DFT-r2SCAN gives Nb6AuIn [P4/mmm] a net moment per formula unit of 0.00 μB.

DFT-r2SCAN predicts that Ga2CrO4 [P-3m1] (remark: another spin order may be lower) has a net moment of 3.53 μB/formula unit.